First-principles data

Zn$_3$Cu$_2$ (P$\bar{3}$m1), on the lattice of Cu2Al3; GGA-PBEsol; basal-plane ρ$_e$-ph at room temperature: 9.700 μΩ·cm; phonon-limited resistivity along the c axis at room temperature: 10.57 μΩ·cm; electron-phonon interaction constant lambda: 0.627; electron MFP at room temperature: 8.422 nm; vs experiment: unstrained Cu0.4Zn0.6 (alloy, γ, I-43m): resistivity = 12 μΩ cm (298 K, approximate, read from composition curve)